Within r2SCAN meta-GGA, AlLaMgNi (space group No. 36) is found to have a unscreened plasma energy of free electrons of 2.70 eV, a least unscreened plasma energy over polarisations of 2.52 eV, a lowest plasmon of 12.84 eV, a sunlight absorbed by an opaque piece of 42 %, a daylight through a 10 nm film of 18 % and a width of hyperbolic range of 0.00 eV. Within r²SCAN+rVV10 with HSE06 band edges, a film of cubic NdPt$_{2}$ (110) on cubic Ho$_{2}$O$_{3}$ (110) (remark: this method failed a lab check: a barrier's change between two metals on one substrate; 4f levels left out) is found to have an electron barrier of 1.47 eV and a hole barrier of 4.06 eV. Within HSE06 hybrid DFT, MgMn$_{2}$O$_{12}$Si$_{4}$ (space group No. 5) is found to have an electronic permittivity of 3.20, a refractive index of 1.79, a birefringence of 0.125, a reflectance below the gap of 0.080 and an electronic polarisability of 20.9 Å³ per formula unit. Within r2SCAN meta-GGA, Al$_{5}$Ca$_{2}$Cu$_{5}$ (space group No. 47) is found to have a mean Bader basin volume (Ca) of 13.5 Å³, a mean Bader basin volume (Cu) of 19.7 Å³ and a mean Bader basin volume (Al) of 14.4 Å³.